sulvanite Cu₃NbTe₄(100) slab, outermost layer a half-occupied layer of Cu, subsurface 2 Te, from the bulk band edges by HSE06 -> valence band maximum below the vacuum level 4.77 eV
In₀.₄₃₇₅Al₀.₃₇₅Ga₀.₁₈₇₅Sb/InₓGa₁₋ₓSb (x = 0.875) on InSb(001) by HSE06 + SOC (remark: a layer has next to no gap) -> conduction band offset E_c(In₀.₈₇₅Ga₀.₁₂₅Sb) − E_c(In₀.₄₃₇₅Al₀.₃₇₅Ga₀.₁₈₇₅Sb) -0.359 eV, valence band offset E_v(In₀.₄₃₇₅Al₀.₃₇₅Ga₀.₁₈₇₅Sb) − E_v(In₀.₈₇₅Ga₀.₁₂₅Sb) -0.053 eV, calculated bandgap of In₀.₄₃₇₅Al₀.₃₇₅Ga₀.₁₈₇₅Sb 0.388 eV, calculated bandgap of In₀.₈₇₅Ga₀.₁₂₅Sb -0.024 eV
AgInSnSe4 (space group Imma), at 300 K by r²SCAN+rVV10 -> phonon frequency at 50% of cumulative κ_lat (grain size 100 nm) 33 cm⁻¹, phonon frequency at 90% of cumulative κ_lat (grain size 100 nm) 110 cm⁻¹
TlUSeS₂ (space group Pmmn) by HSE06 -> calculated lowest direct bandgap 0.53 eV
Li₂TlBiBr₆ (space group R3̄) by r²SCAN+rVV10 -> electron eff. mass (ab plane) 0.84 m_0, conduction-band effective mass along c 0.69 m_0
gamma-Si₃N₄ (space group Fd3̄m), [001]–[110] shear strain: +5.4% by PBEsol -> lowest q = 0 optical phonon frequency ν_opt (minus sign if imaginary) 300.4 cm⁻¹, average electronic part of the relative permittivity 5.344, directionally averaged long-wavelength refractive index 2.312 [expt.: unstrained Si3N4 (amorphous): electronic permittivity 4.2, refractive index 2.05 (298 K)]
wadsleyite (Mg2SiO4) (space group Imma), interstitial H, in the growth that favours it most by r²SCAN with HSE06 band edges -> defect formation energy at mid-gap 1.23 eV
tetragonal CaWO₄ (001) on top of tetragonal CaO₂ (001) by r²SCAN+rVV10 -> separation work 0.468 J/m2, smallest cross-interface atomic separation 2.39 Å, interface dipole Δ -0.0536 eV
Ca₂PF (space group Pmmn), ε_biax = +3% in the (001) plane, all other strains zero by r²SCAN (remark: without LO-TO splitting) -> highest-frequency Γ mode without LO–TO splitting 317 cm⁻¹
MgPt₇Bi₂P₂ (space group I4/mmm) by r²SCAN -> P quadrupolar asymmetry parameter η_Q 0.00
Hf₅C₄N (space group Immm) by r²SCAN -> compression modulus 253 GPa
BaSrAuAs (space group F-43m) by r²SCAN+rVV10 -> band gap pressure coefficient -12.7 meV/GPa, calculated band gap volume deformation potential 0.57 eV, calculated dE_g^dir/d ln V 0.62 eV, bulk modulus B 45.0 GPa